1. orthorhombic TiLa₂N₃ in Immm: r²SCAN net magnetic moment μ 0.00 μB per atom
2. monoclinic MoV₂SrO₈ in C2/m, -1.5% biaxial strain in the (010) plane: PBEsol+DMFT largest local d moment surviving at long times in the paramagnet 1.422 μ_B, instantaneous d-shell moment (maximum over sites) 1.974 μ_B
3. Be19SiO2N10 in P63/mmc: r²SCAN enthalpy of formation -1.10 eV/atom
4. ZrW₂ on top of AlN(000-1): r2SCAN with HSE06 band edges (remark: this method failed its lab check) Φ_Bn 1.23 eV, Φ_Bp 4.37 eV
5. hexagonal Al₃La₄ in P6/mmm: r²SCAN density 5.44 g/cm^3, energy above the convex hull of competing phases 101 meV/atom, cohesive energy E_c 4.09 eV/atom, DOS at the Fermi level 0.96 per eV per atom
6. orthorhombic gallium vanadate in Cmcm, at 300 K: r²SCAN frequency below which phonons contribute 50% of κ_L 78 cm^-1, frequency below which phonons contribute 90% of κ_L 224 cm^-1
7. monoclinic C₂H₁₀MgN₈O₄ in P2₁/c: r2SCAN+rVV10 elastic constant C46 12.0 GPa
8. wurtzite aluminum nitride in P6₃mc, Zr–Zn defect pair (Zr_Al–Zn_Al): r²SCAN relative energy of the most stable configuration found at 4.37 Å separation (q = 0, closest pair set to zero) 0.22 eV
9. post-perovskite IrNaO₃: r²SCAN cohesive energy E_c including the spin-orbit interaction 4.42 eV/atom
10. orthorhombic Be₂CdSe₃ in Fdd2, Se-site vacancy, site 16b at 0.0 0.26 0.14: r2SCAN with HSE06 band edges (remark: further charges may be stable) luminescence band width at 300 K for capture of an electron by the defect with charge +2 0.55 eV
11. Zr₀.₉Hf₀.₁S₃ in P2₁/m, random solid solution: HSE06 calculated SOC-corrected band gap 1.97 eV, calculated E_g^dir 2.05 eV, calculated bandgap bowing coefficient b 0.04 eV
12. trigonal Cr₂TlK₃O₈ in P-3m1: r²SCAN V_zz at the Tl nucleus -12.2 ×10²¹ V/m², EFG asymmetry parameter η at the Tl site 0.00, V_zz at the Cr nucleus -0.96 ×10²¹ V/m², EFG asymmetry parameter η at the Cr site 0.00, Cr NQCC (absolute value) 3.49 MHz, maximum chromium nuclear quadrupole resonance (NQR) frequency 1.74 MHz
13. hexagonal In₃PdY₃Ge₂ in P-62m: r²SCAN elastic constant C11 115 GPa, elastic constant C12 69.1 GPa, elastic constant C13 55.3 GPa, elastic constant C33 145 GPa, elastic constant C44 60.5 GPa
14. hexagonal Fe₁₂Zr₂P₇ in P-6: r²SCAN density 7.21 g/cm^3
15. Sr3TiGe2O9 in P-3m1: HSE06 calculated bandgap energy 4.20 eV
16. LaRu2B2 in Fddd: r2SCAN+rVV10 electronic density of states near the Fermi level (within about 0.2 eV) 0.398 states/eV per atom